[r²SCAN+rVV10] Ac2 Ce1 Te6 Tl3 (C2/m, no. 12): average atomic basin volume of thallium from Bader analysis = 33.3 Å³, average atomic basin volume of cerium from Bader analysis = 23.3 Å³, average atomic basin volume of actinium from Bader analysis = 27.7 Å³, average atomic basin volume of tellurium from Bader analysis = 47.6 Å³
[r²SCAN+U] Cu1 Lu2 O14 Po2 S2 (P-1, no. 2): average atomic basin volume of lutetium from Bader analysis = 11.9 Å³, average atomic basin volume of copper from Bader analysis = 9.2 Å³, average atomic basin volume of polonium from Bader analysis = 20.7 Å³, average atomic basin volume of sulfur from Bader analysis = 3.5 Å³, average atomic basin volume of oxygen from Bader analysis = 15.3 Å³
[DFT-r2SCAN] Au3 Ca2 Sb1 (Pmm2, no. 25): average atomic basin volume of calcium from Bader analysis = 13.7 Å³, average atomic basin volume of gold from Bader analysis = 27.4 Å³, average atomic basin volume of antimony from Bader analysis = 30.0 Å³
[DFT-r2SCAN] K2 N4 Pu1 U1 (P2/m, no. 10): average atomic basin volume of potassium from Bader analysis = 19.7 Å³, average atomic basin volume of uranium from Bader analysis = 16.1 Å³, average atomic basin volume of plutonium from Bader analysis = 17.7 Å³, average atomic basin volume of nitrogen from Bader analysis = 16.0 Å³
[r²SCAN+U+rVV10] Fe1 O4 V1 (P-1, no. 2): average atomic basin volume of iron from Bader analysis = 7.5 Å³, average atomic basin volume of vanadium from Bader analysis = 7.5 Å³, average atomic basin volume of oxygen from Bader analysis = 13.7 Å³
[DFT-r2SCAN] BaMgZnSn2 (I-4m2): average atomic basin volume of barium from Bader analysis = 29.1 Å³, average atomic basin volume of magnesium from Bader analysis = 7.9 Å³, average atomic basin volume of zinc from Bader analysis = 21.6 Å³, average atomic basin volume of tin from Bader analysis = 39.9 Å³
[DFT-r2SCAN] Ga2 Pt8 V1 (C2/m, no. 12): average atomic basin volume of vanadium from Bader analysis = 9.2 Å³, average atomic basin volume of platinum from Bader analysis = 16.9 Å³, average atomic basin volume of gallium from Bader analysis = 10.2 Å³
[DFT-r2SCAN] D0a MoNi3: average atomic basin volume of molybdenum from Bader analysis = 12.9 Å³, average atomic basin volume of nickel from Bader analysis = 11.1 Å³
[DFT-r2SCAN] Ge1 La3 Pt8 (R3m, no. 160): average atomic basin volume of lanthanum from Bader analysis = 19.7 Å³, average atomic basin volume of platinum from Bader analysis = 20.2 Å³, average atomic basin volume of germanium from Bader analysis = 18.7 Å³
[r²SCAN+rVV10] C6H8N2NiO4S (Cmcm): average atomic basin volume of nitrogen from Bader analysis = 12.0 Å³, average atomic basin volume of hydrogen from Bader analysis = 4.3 Å³, average atomic basin volume of nickel from Bader analysis = 9.4 Å³, average atomic basin volume of carbon from Bader analysis = 9.8 Å³, average atomic basin volume of oxygen from Bader analysis = 14.0 Å³, average atomic basin volume of sulfur from Bader analysis = 3.5 Å³
[r²SCAN+rVV10] O4 S1 Sn1 (P-1, no. 2): average atomic basin volume of tin from Bader analysis = 21.3 Å³, average atomic basin volume of sulfur from Bader analysis = 3.5 Å³, average atomic basin volume of oxygen from Bader analysis = 14.8 Å³
[DFT-r2SCAN] V12AuGe3 (Pmmm): average atomic basin volume of vanadium from Bader analysis = 11.8 Å³, average atomic basin volume of gold from Bader analysis = 22.1 Å³, average atomic basin volume of germanium from Bader analysis = 18.6 Å³
[r²SCAN+rVV10] Cl2 S1 Sn2 (P21/m, no. 11): average atomic basin volume of tin from Bader analysis = 26.5 Å³, average atomic basin volume of sulfur from Bader analysis = 31.1 Å³, average atomic basin volume of chlorine from Bader analysis = 26.8 Å³
[DFT-r2SCAN] Fe6CoPt5 (Immm): average atomic basin volume of iron from Bader analysis = 10.2 Å³, average atomic basin volume of cobalt from Bader analysis = 11.7 Å³, average atomic basin volume of platinum from Bader analysis = 18.0 Å³
[DFT-r2SCAN] CaPd2Zn2 (I4/mmm): average atomic basin volume of calcium from Bader analysis = 14.1 Å³, average atomic basin volume of palladium from Bader analysis = 24.2 Å³, average atomic basin volume of zinc from Bader analysis = 15.3 Å³
[DFT-r2SCAN] Be4B (P4/nmm): average atomic basin volume of beryllium from Bader analysis = 3.4 Å³, average atomic basin volume of boron from Bader analysis = 25.8 Å³